Calculated properties

compound & symmetry & method & CIELAB lightness L* & CIELAB a* (+ red, − green) & CIELAB b* & chroma C* \\
\hline
Li$_{2}$CuAs & P6$_{3}$/mmc, no. 194 & r2SCAN & 64 & 1 & -6 & 6 \\
Sc$_{3}$Cu$_{4}$Ge$_{4}$ & Immm, no. 71 & r2SCAN & 76 & 0.00 & 0.00 & 1 \\
ZrAuZn & P$\bar{6}$m2, no. 187 & r2SCAN & 82 & 1 & 3 & 3 \\
La$_{2}$Pd$_{4}$SnGe$_{3}$ & P$\bar{4}$m2, no. 115 & r2SCAN & 76 & -3 & 14 & 14 \\
Ta$_{6}$RuRh & I4/mmm, no. 139 & r2SCAN & 81 & 1 & 4 & 4 \\
Ca$_{6}$In$_{5}$Ge & Cmmm, no. 65 & r2SCAN & 82 & 5 & 6 & 8 \\
YGa$_{2}$Sb & P4/mmm, no. 123 & r2SCAN & 88 & -1 & 3 & 3 \\
YPt$_{2}$Al$_{9}$ & I4$_{1}$/amd, no. 141 & r2SCAN & 85 & 0.00 & 1 & 1 \\